Computed values

Y3InO6 (R-3) was studied in HSE06 hybrid DFT, where its volume of the conventional unit cell (hexagonal axes) equals 863.4 Å³ and its number of formula units Z equals 6.